First-principles data

- delta-HfN: r2SCAN volume of the conventional unit cell (8 atoms) 92.68 Å³
- ZrTiMo₄N₆ (space group P3̄m1, trigonal): PW91 volume of the unit cell 124.6 Å³, number of formula units Z 1
- LaAgInGa2 (space group C2): r2SCAN volume of the unit cell (Z = 2) 222.3 Å³
- K₂PdHgH₆ (space group Fm3̄m, cubic): r2SCAN unit cell volume (40 atoms) 579.6 Å³
- Ca2MgPtO6 (space group P21/c): r2SCAN conventional cell volume 230.4 Å³, number of atoms in the cell 20, volume per atom 11.52 Å³
- Ag₄Sn (space group P2₁/m, monoclinic): r2SCAN+rVV10 cell volume V 181.1 Å³, number of formula units Z 2
- MnFePtNi (space group Pmmm, orthorhombic): PBE unit cell volume 52.47 Å³, number of formula units Z 1
- LiCa₂CuSb₄ (space group P4̄m2, tetragonal): PBEsol cell volume V (8 atoms) 187.0 Å³
- Cd3Ga (space group R-3m): PBEsol unit cell volume (hexagonal axes) 245.0 Å³, number of atoms in the cell 12, volume per atom 20.42 Å³
- wurtzite ZnSe (space group P63mc): PBE+D3(BJ) cell volume V 91.55 Å³, number of formula units Z 2
- SrCa₃Zn₂ (space group P4/mmm, tetragonal): PBEsol volume of the unit cell 183.1 Å³, number of formula units Z 1, volume per atom 30.51 Å³
- Na₂S₄O₆·2H₂O (space group C2, monoclinic): r2SCAN conventional cell volume 479.5 Å³, number of formula units Z 2, volume per atom 13.32 Å³
- Li2TeS3 (space group Cc): r2SCAN (remark: doubtful: it relaxed to a cell whose proportions differ from the given one's by over 8%) cell volume V 515.7 Å³, number of formula units Z 4, volume per atom 21.49 Å³
- Fe2CoAs2P4 (space group Pbca): r2SCAN unit cell volume 967.7 Å³, number of formula units Z 8
- Pd3S2 (space group R32): LDA volume of the unit cell (hexagonal axes) 243.6 Å³, number of atoms in the cell 15
- Co6Al3Ga5 (space group Pm): r2SCAN cell volume 177.5 Å³, number of atoms in the cell 14
- ScAlO3 (space group R3c): rigid-ion Morse (force field) cell volume (hexagonal axes, 30 atoms) 301.2 Å³
- SrPd2Si2 (space group I4/mmm): PBEsol volume of the unit cell 181.1 Å³, number of formula units Z 2, volume per atom 18.11 Å³
- kesterite-type Cu₂HgSnS₄: r2SCAN cell volume V (16 atoms) 341.1 Å³
- ordered Cs₀.₇₅K₀.₂₅O (space group Pm, monoclinic): r2SCAN unit cell volume 203.7 Å³, number of atoms in the cell 8
- zircon-type BNbO₄: LDA unit-cell volume (Z = 4) 208.2 Å³
- ThOsH6 (space group R-3m): PBEsol cell volume (hexagonal axes) 199.6 Å³, number of formula units Z 3
- Hg₂Mg₂SSe₃ (space group P3m1, trigonal): PET-OMAD-S (machine-learned potential) unit cell volume 212.1 Å³, number of formula units Z 1
- Ba₄SiP (space group P4/mmm, tetragonal): GAM unit cell volume 246.0 Å³, number of formula units Z 1
- Ba₃Te₂O₉ (space group R3̄m, rhombohedral): PET-OMat-S (machine-learned potential) unit cell volume (hexagonal axes, Z = 3) 639.4 Å³, volume per atom 15.22 Å³
- Pb₂Pa₂Se₇ (space group Imm2, orthorhombic): r2SCAN+rVV10 volume of the unit cell (22 atoms) 567.4 Å³
- K₃As₂Br₉ (space group P3̄m1, trigonal): r2SCAN+rVV10 volume of the conventional unit cell (Z = 1) 441.6 Å³
- Zn₂Sn₂P₂BiSb (space group P1, triclinic): r2SCAN unit cell volume 217.1 Å³, number of formula units Z 1
- LaZrNO2 (space group I212121): PBEsol volume of the unit cell (20 atoms) 277.9 Å³
- ordered Cd₀.₇₅Hg₀.₂₅S (space group Amm2, orthorhombic): HSE06 conventional cell volume 431.9 Å³, number of atoms in the cell 16
- Ba₄Cd₄P₄BrCl₃ (space group R3m, rhombohedral): PET-MAD-S 1.6+D3(BJ) (machine-learned potential) conventional cell volume (hexagonal axes) 1393 Å³, number of formula units Z 3
- Ga4Al4SiGe3O20 (space group P1): PBE cell volume 387.0 Å³, number of formula units Z 1, volume per atom 12.09 Å³